{"compound": "Mg8RuPt2", "space_group": "Immm", "method": "DFT-r2SCAN", "energy above hull [meV/atom]": 58, "cohesive energy [eV/atom]": 3.27, "states at Fermi level [per eV per atom]": 0.41, "unenhanced Sommerfeld coefficient [mJ/(mol K²)]": 10.6, "density [g/cm³]": 5.81, "formation energy with spin-orbit coupling [eV/atom]": -0.410}
{"compound": "TaCo", "space_group": "Pm-3m", "system": "-1% biaxial strain in the (001) plane", "method": "PBEsol+DMFT", "remark": "not the ground state", "electronic heat capacity coefficient γ [mJ/(mol K²)]": 12.916}
{"compound": "amorphous Zn19.2Sn15.1Ga6.5O59.2", "method": "r2SCAN+rVV10", "remark": "a learned potential made the glass", "vibrational entropy at 300 K [k_B per atom]": 2.55, "zero-point energy [meV/atom]": 64.4}
{"compound": "TaIrSi", "space_group": "F-43m", "method": "DFT-r2SCAN", "lowest optical phonon at the zone centre (negative if imaginary) [cm⁻¹]": 201.2, "mean linear thermal expansion coefficient at 300 K [10⁻⁶/K]": 4.784, "mean Grüneisen parameter at 300 K": 1.518, "heat capacity at constant pressure at 300 K [J/(mol K)]": 68.46, "entropy at 298.15 K [J/(mol K)]": 84.48}
{"compound": "VSe2", "space_group": "R-3m", "method": "r2SCAN+rVV10", "energy above hull [meV/atom]": 17, "cohesive energy [eV/atom]": 4.29, "states at Fermi level [per eV per atom]": 0.44, "unenhanced Sommerfeld coefficient [mJ/(mol K²)]": 3.12, "density [g/cm³]": 5.51}
{"compound": "La2NiAl7", "space_group": "I41md", "method": "DFT-r2SCAN", "energy above hull [meV/atom]": 13, "cohesive energy [eV/atom]": 4.30, "states at Fermi level [per eV per atom]": 0.21, "unenhanced Sommerfeld coefficient [mJ/(mol K²)]": 4.9, "density [g/cm³]": 4.33}
{"compound": "Zr2GaN", "space_group": "P63/mmc", "system": "element: Ga", "method": "r2SCAN, harmonic, at constant volume", "harmonic heat capacity at 298 K by r2SCAN [J/(mol K)]": 86.4}
{"compound": "NdPtAl", "space_group": "Pnma", "method": "DFT-r2SCAN", "remark": "4f levels left out", "energy above hull [meV/atom]": 0.0, "states at Fermi level [per eV per atom]": 0.59, "unenhanced Sommerfeld coefficient [mJ/(mol K²)]": 4.20, "density [g/cm³]": 9.69, "formation energy with spin-orbit coupling [eV/atom]": -1.131}
{"compound": "Ba2Au3Zn6", "space_group": "P-62m", "method": "DFT-r2SCAN", "energy above hull [meV/atom]": 85, "cohesive energy [eV/atom]": 2.49, "states at Fermi level [per eV per atom]": 0.47, "unenhanced Sommerfeld coefficient [mJ/(mol K²)]": 12.2, "density [g/cm³]": 8.57, "formation energy with spin-orbit coupling [eV/atom]": -0.387}
{"compound": "Ba4Au3Al", "space_group": "Pmm2", "method": "DFT-r2SCAN", "energy above hull [meV/atom]": 57, "cohesive energy [eV/atom]": 3.37, "states at Fermi level [per eV per atom]": 0.61, "unenhanced Sommerfeld coefficient [mJ/(mol K²)]": 11.52, "density [g/cm³]": 6.95, "formation energy with spin-orbit coupling [eV/atom]": -0.619}
{"compound": "full-Heusler HfMnRh2", "method": "DFT-r2SCAN", "energy above hull [meV/atom]": 0.0, "cohesive energy [eV/atom]": 5.95, "states at Fermi level [per eV per atom]": 0.26, "unenhanced Sommerfeld coefficient [mJ/(mol K²)]": 2.44, "density [g/cm³]": 11.66, "formation energy with spin-orbit coupling [eV/atom]": -0.831}
{"compound": "VSn2Se6", "space_group": "C2/m", "system": "+3% uniaxial strain along [010], other dimensions held", "method": "PBEsol+DMFT", "electronic heat capacity coefficient γ [mJ/(mol K²)]": 33.696}
{"compound": "C4H20MnN2O10S2", "space_group": "P-1", "method": "r2SCAN+U+rVV10", "isochoric heat capacity (50 K) [J/(mol K)]": 82, "isochoric heat capacity (100 K) [J/(mol K)]": 179, "isochoric heat capacity (200 K) [J/(mol K)]": 300, "isochoric heat capacity (298 K) [J/(mol K)]": 398, "isochoric heat capacity (600 K) [J/(mol K)]": 608, "isochoric heat capacity (1000 K) [J/(mol K)]": 753}
{"compound": "ScNb2O6", "space_group": "P21/c", "method": "PBEsol+DMFT", "electronic heat capacity coefficient γ [mJ/(mol K²)]": 13.392}
{"compound": "TiNi4Al5", "space_group": "P4/mmm", "method": "PBEsol+DMFT", "electronic heat capacity coefficient γ [mJ/(mol K²)]": 13.39}
{"compound": "Sc2NiGa", "space_group": "P4/mmm", "method": "DFT-r2SCAN", "energy above hull [meV/atom]": 32, "cohesive energy [eV/atom]": 4.46, "states at Fermi level [per eV per atom]": 0.54, "unenhanced Sommerfeld coefficient [mJ/(mol K²)]": 5.12, "density [g/cm³]": 5.29}
{"compound": "CoPdO4", "space_group": "Imm2", "method": "r2SCAN+U", "energy above hull [meV/atom]": 109, "states at Fermi level [per eV per atom]": 0.26, "unenhanced Sommerfeld coefficient [mJ/(mol K²)]": 3.72, "density [g/cm³]": 6.38}
{"compound": "amorphous Ti3Si2", "method": "DFT-r2SCAN", "remark": "a learned potential made the glass", "vibrational entropy at 300 K [k_B per atom]": 2.90, "zero-point energy [meV/atom]": 47.2}
{"compound": "Ta2Nb3W", "space_group": "R-3m", "method": "PBEsol+DMFT", "electronic heat capacity coefficient γ [mJ/(mol K²)]": 5.442}
{"compound": "Mg2CuAg5", "space_group": "Pbam", "method": "DFT-r2SCAN", "energy above hull [meV/atom]": 41, "cohesive energy [eV/atom]": 2.79, "states at Fermi level [per eV per atom]": 0.30, "unenhanced Sommerfeld coefficient [mJ/(mol K²)]": 5.60, "density [g/cm³]": 8.09}
{"compound": "amorphous SiC0.065N0.234 (2.630 g/cm3)", "method": "r2SCAN+rVV10", "remark": "a learned potential made the glass", "vibrational entropy at 300 K [k_B per atom]": 2.01, "zero-point energy [meV/atom]": 77.3}
{"compound": "Y2Ni3CuSn4", "space_group": "P-4m2", "method": "DFT-r2SCAN", "energy above hull [meV/atom]": 28, "cohesive energy [eV/atom]": 4.39, "states at Fermi level [per eV per atom]": 0.41, "unenhanced Sommerfeld coefficient [mJ/(mol K²)]": 9.6, "density [g/cm³]": 7.68, "formation energy with spin-orbit coupling [eV/atom]": -0.481}
{"compound": "NbTiGe", "space_group": "I4/mmm", "method": "PBEsol+DMFT", "electronic heat capacity coefficient γ [mJ/(mol K²)]": 5.277}
{"compound": "ZrPt2Ni", "space_group": "I4/mmm", "method": "PBEsol+DMFT", "electronic heat capacity coefficient γ [mJ/(mol K²)]": 6.104}